Calculated properties

[r²SCAN+rVV10] BiCa₈Sb₅ (space group I4̄, tetragonal): average Bader volume per Ca atom = 15.4 Å3, average Bader volume per Bi atom = 50.9 Å3, average Bader volume per Sb atom = 49.7 Å3
[r²SCAN+rVV10] Pnma Ir₂Si(010) deposited on Fm3̄m magnesium oxide (100) (remark: this method failed a lab check: work of separation): work of interfacial separation = 0.998 J/m²
[r²SCAN+rVV10] InSe₄Sn₂ (space group I4̄2d, tetragonal), at 300 K: cubic anharmonic force as a percentage of the harmonic force at classical thermal displacements = 24, % of heat-carrying phonon scattering from 4ph processes = 8, percentage contribution of tunneling to thermal conductivity = 27
[vdW-DF2] CdZn4Se5 (space group R3m): volume per atom = 27.2 Å3/atom
[r2SCAN meta-GGA] Na2OsF6 (space group P-31m): total magnetic moment per atom = 0.00 μB/atom
[r2SCAN meta-GGA] La2Pd4Ga3Sn (space group P-4m2): electron occupation of the 4s subshell per gallium atom = 1.2, DOS-weighted average of E − EF over occupied Ga 4s states = -6.56 eV, electron occupation of the 4p subshell per gallium atom = 2.1, DOS-weighted average of E − EF over occupied Ga 4p states = -2.68 eV, electron occupation of the 5s subshell per tin atom = 1.3, DOS-weighted average of E − EF over occupied Sn 5s states = -7.75 eV
[r²SCAN+rVV10] BaTm2S4 (space group Pnma): DOS effective mass md* of the conduction band = 0.54 m0, 300 K effective density of conduction-band states NC = 1e+19 per cm³, energy distance from the lowest conduction band to the next = 0.33 eV, hole effective mass = 0.94 m0, mdh* = 1.4 m0, 300 K effective density of valence-band states NV = 3.9e+19 per cm³
[r2SCAN meta-GGA] Cm₄SiS₃ (space group I4/mmm, tetragonal): DOS at the Fermi level = 0.38 per eV per atom
[r2SCAN meta-GGA] bilayer manganite Mn₂NdO₇Sr₂: bulk modulus B0 = 159 GPa
[r²SCAN with HSE06 band edges] orthorhombic CZGS, Hᵢ center: E(1+/1−) - E_VBM = 1.08 eV, E_CBM - E(1+/1−) = 0.69 eV
[PET-OMat-S (machine-learned potential)] Al₄Ca₂Ga₃Mg (space group P4̄m2, tetragonal), neutral V_Ca center, 30-atom cell, from the pure elements: formation energy = 2.23 eV
[r2SCAN meta-GGA] clinometaborite (metaboric acid), (1 1 1) face: surface energy per unit area = 0.30 J/m²